## Zr4Cr4Si7 (I4/mmm)
r2SCAN results
Vzz at the Cr nucleus: -0.93 ×10²¹ V/m²
Cr quadrupolar asymmetry parameter ηQ: 0.40
magnitude of the Cr quadrupole coupling constant: 3.39 MHz
highest zero-field quadrupole resonance frequency of the Cr nuclei: 1.74 MHz

## MoAs4 (C2/c)
r2SCAN results
Vzz at the Mo nucleus: 8.34 ×10²¹ V/m²
Mo quadrupolar asymmetry parameter ηQ: 0.35
magnitude of the Mo quadrupole coupling constant: 4.44 MHz
highest zero-field quadrupole resonance frequency of the Mo nuclei: 1.30 MHz

## Mn2CoTe4 (C2/m)
r2SCAN results
Vzz at the Co nucleus: 0.80 ×10²¹ V/m²
Co quadrupolar asymmetry parameter ηQ: 0.27
magnitude of the Co quadrupole coupling constant: 8.15 MHz
highest zero-field quadrupole resonance frequency of the Co nuclei: 1.73 MHz
Vzz at the Mn nucleus: -0.54 ×10²¹ V/m²
Mn quadrupolar asymmetry parameter ηQ: 0.36

## FeMn2V3 (P4/mmm)
r2SCAN results
Vzz at the Mn nucleus: 0.11 ×10²¹ V/m²
Mn quadrupolar asymmetry parameter ηQ: 0.00
magnitude of the Mn quadrupole coupling constant: 0.898 MHz
highest zero-field quadrupole resonance frequency of the Mn nuclei: 0.269 MHz
Vzz at the Fe nucleus: 0.00 ×10²¹ V/m²

## UHSeI (R3m)
r2SCAN+rVV10 results
Vzz at the H nucleus: -0.48 ×10²¹ V/m²
H quadrupolar asymmetry parameter ηQ: 0.00
magnitude of the H quadrupole coupling constant: 0.033 MHz
highest zero-field quadrupole resonance frequency of the H nuclei: 0.025 MHz
Vzz at the Se nucleus: -0.72 ×10²¹ V/m²
Se quadrupolar asymmetry parameter ηQ: 0.00

## Ba2Zn3Ga2 (C2/m)
r2SCAN results
Vzz at the Ba nucleus: -6.98 ×10²¹ V/m²
Ba quadrupolar asymmetry parameter ηQ: 0.26
magnitude of the Ba quadrupole coupling constant: 39.8 MHz
highest zero-field quadrupole resonance frequency of the Ba nuclei: 20.1 MHz
Vzz at the Ga nucleus: 3.67 ×10²¹ V/m²
Ga quadrupolar asymmetry parameter ηQ: 0.11

## La5CoAu2N (Cmc21)
r2SCAN results
Vzz at the Co nucleus: 4.96 ×10²¹ V/m²
Co quadrupolar asymmetry parameter ηQ: 0.22
magnitude of the Co quadrupole coupling constant: 50.3 MHz
highest zero-field quadrupole resonance frequency of the Co nuclei: 10.7 MHz
Vzz at the N nucleus: 0.96 ×10²¹ V/m²
N quadrupolar asymmetry parameter ηQ: 0.57

## BaMnB2O6 (R-3)
r2SCAN+U results
Vzz at the O nucleus: 8.22 ×10²¹ V/m²
O quadrupolar asymmetry parameter ηQ: 0.83
magnitude of the O quadrupole coupling constant: 5.09 MHz
highest zero-field quadrupole resonance frequency of the O nuclei: 1.38 MHz